First-principles data

r2SCAN meta-GGA predicts that TiZr8Hf2 (space group C2/m) has an energy above hull (E_hull) of 96 meV atom⁻¹, a cohesive energy of the solid of 5.64 eV/atom, a DOS at E_F of 1.04 per eV per atom, a Sommerfeld constant without mass enhancement of 27.1 mJ/(mol K²), a crystallographic density D_x of 7.54 g cm⁻³ and an energy of formation including the spin-orbit interaction of 0.078 eV/atom. first-order quasi-harmonic phonons in HSE06 (with r2SCAN's k-mesh correction) gives ZnAg2SiS4 (space group Pc) a Reuss bulk modulus B_R at 300 K (HSE06) of 58.8 GPa, a mean linear thermal expansion coefficient from 300 to 1000 K calculated with HSE06 of 11.7 ×10⁻⁶ K⁻¹, an average linear thermal expansion coefficient at 300 K (HSE06) of 10.8 ×10⁻⁶ K⁻¹, a mode-averaged Gruneisen parameter ⟨γ⟩ from HSE06 at T = 300 K of 1.13, an isobaric molar heat capacity at 300 K using the HSE06 hybrid functional of 179.2 J/(mol K) and a HSE06 thermal pressure coefficient at 300 K of 1.97 MPa/K. PBEsol+DMFT predicts that MoCrAs2 (space group Pmc2_1) (under 12 GPa pressure) has an electronic specific heat coefficient of 11.232 mJ/(mol K²). r2SCAN meta-GGA gives Au3LaSr (space group Cmcm) an energy above hull (E_hull) of 13 meV atom⁻¹, a cohesive energy of the solid of 4.05 eV/atom, a DOS at E_F of 0.49 per eV per atom, a Sommerfeld constant without mass enhancement of 5.75 mJ/(mol K²), a crystallographic density D_x of 10.1 g cm⁻³ and an energy of formation including the spin-orbit interaction of -0.852 eV/atom. r2SCAN meta-GGA gives SnNbRh2 (space group I4/mmm) an energy above hull (E_hull) of 65 meV atom⁻¹, a cohesive energy of the solid of 5.64 eV/atom, a DOS at E_F of 0.56 per eV per atom, a Sommerfeld constant without mass enhancement of 5.32 mJ/(mol K²), a crystallographic density D_x of 10.75 g cm⁻³ and an energy of formation including the spin-orbit interaction of -0.496 eV/atom. r2SCAN meta-GGA gives RhHoSr3O6 (space group R-3c) a S_vib at 50 K of 16 J/(mol K), a S_vib at 100 K of 66 J/(mol K), a S_vib at 200 K of 170 J/(mol K), a S_vib at 298 K of 254 J/(mol K), a S_vib at 600 K of 427 J/(mol K) and a S_vib at 1000 K of 563 J/(mol K). PBEsol+DMFT predicts that AgCo4Ti5 (space group P4/mmm) has an electronic specific heat coefficient of 48.65 mJ/(mol K²). PBEsol+DMFT gives Bi2Ti3HfP2 (space group P3m1) an electronic specific heat coefficient of 7.488 mJ/(mol K²). r2SCAN meta-GGA gives La4Rh3 (space group R-3m) an energy above hull (E_hull) of 82 meV atom⁻¹, a cohesive energy of the solid of 5.23 eV/atom, a DOS at E_F of 0.36 per eV per atom, a Sommerfeld constant without mass enhancement of 5.95 mJ/(mol K²) and a crystallographic density D_x of 7.94 g cm⁻³. r2SCAN meta-GGA predicts that AgPt3P (space group C2/m) has an energy above hull (E_hull) of 28 meV atom⁻¹, a cohesive energy of the solid of 4.96 eV/atom, a DOS at E_F of 0.32 per eV per atom, a Sommerfeld constant without mass enhancement of 3.80 mJ/(mol K²), a crystallographic density D_x of 14.43 g cm⁻³ and an energy of formation including the spin-orbit interaction of -0.263 eV/atom. r2SCAN meta-GGA predicts that AgRuP2O8 (space group C2/m) has an energy above hull (E_hull) of 11 meV atom⁻¹, a cohesive energy of the solid of 4.90 eV/atom, a DOS at E_F of 0.10 per eV per atom, a Sommerfeld constant without mass enhancement of 2.9 mJ/(mol K²) and a crystallographic density D_x of 4.40 g cm⁻³. r2SCAN meta-GGA predicts that LaHO (space group P4/nmm) has a S_vib at 50 K of 4.5 J/(mol K), a S_vib at 100 K of 16.2 J/(mol K), a S_vib at 200 K of 39.0 J/(mol K), a S_vib at 298 K of 57.3 J/(mol K), a S_vib at 600 K of 98.7 J/(mol K) and a S_vib at 1000 K of 133.8 J/(mol K). PBEsol+DMFT gives Pt3Fe3Ti2 (space group Pmmm) an electronic specific heat coefficient of 84.80 mJ/(mol K²). r2SCAN+U predicts that Co2BiBP2O10 (space group P2_1/m) has a Cv (T = 50 K) of 37 J/(mol K), a Cv (T = 100 K) of 102 J/(mol K), a Cv (T = 200 K) of 198 J/(mol K), a Cv (T = 298 K) of 259 J/(mol K), a Cv (T = 600 K) of 346 J/(mol K) and a Cv (T = 1000 K) of 378 J/(mol K). DFT (PBEsol) predicts that L10 PtV has a lowest zone-center optical phonon frequency (negative if imaginary) of 175.5 1/cm, an orientation-averaged linear thermal expansion coefficient α_L(300 K) of 7.814 ×10⁻⁶ K⁻¹, a linear thermal expansion coefficient perpendicular to the c axis at 300 K of 7.020 ×10⁻⁶ K⁻¹, a linear thermal expansion coefficient parallel to the c axis at 300 K of 9.403 ×10⁻⁶ K⁻¹, a Gruneisen gamma at 300 K of 2.214 and a constant-pressure heat capacity at 300 K of 48.40 J/(mol K). r2SCAN meta-GGA gives AgRu2P4O14 (space group P-1) a S_vib at 50 K of 40 J/(mol K), a S_vib at 100 K of 105 J/(mol K), a S_vib at 200 K of 239 J/(mol K), a S_vib at 298 K of 359 J/(mol K), a S_vib at 600 K of 638 J/(mol K) and a S_vib at 1000 K of 882 J/(mol K).